harmonic phonons (r²SCAN, with PBEsol's Born charges) gives Gd4Ga2O9 [P21/c] a lowest optical phonon at Γ (negative if imaginary) by r2SCAN of 59 cm⁻¹, a highest phonon at Γ without the LO shift by r2SCAN of 794 cm⁻¹, a lowest phonon among the waves that double the cell (negative if imaginary) by r2SCAN of 41 cm⁻¹, a most imaginary phonon (negative, or 0 if there is none) by r2SCAN of 0 cm⁻¹, a top of the phonon spectrum by r2SCAN of 799 cm⁻¹ and a mean phonon frequency by r2SCAN of 318 cm⁻¹.